Computed values

PBE gives HfSiC₂ (P4̄m2, No. 115) a minimum optical phonon frequency ω_min at the Γ point (imaginary modes negative) of 213.9 1/cm.
r²SCAN+rVV10 predicts that VK₂F₇ (Imm2, No. 44) has a density of 2.59 g/cm³ and a cohesive energy (E_coh) of 4.32 eV per atom.